Simulation summary

| Formula | Space group | Functional | Calculated energy gap of the photodiode's absorbing layer [eV] |
|---|---|---|---|
| orthorhombic rubidium pentasulfide | P2₁2₁2₁, #19 | HSE06, with r2SCAN's spin-orbit correction | 2.72 |